First-principles data

HSE06 with spin–orbit coupling gives valence-band holes in F6 Sn2 Zn1 (space group P2₁/c, no. 14) a Seebeck coefficient at 900 K and a carrier concentration of 1e+18 cm⁻³ of 800 μV/K, a Seebeck coefficient at 900 K and a carrier concentration of 1e+19 cm⁻³ of 602 μV/K, a Seebeck coefficient at 900 K and a carrier concentration of 1e+20 cm⁻³ of 403 μV/K and a Seebeck coefficient at 900 K and a carrier concentration of 1e+21 cm⁻³ of 204 μV/K.